First-principles data

Calculations on Fe3PtNi4 (Pmmm) (uniaxially strained by +0.5% along [100]) with DFT-PBEsol yield a longest Ni–X distance (X = first-shell neighbor) of 2.577 angstrom and an average transverse strain of -0.142 %.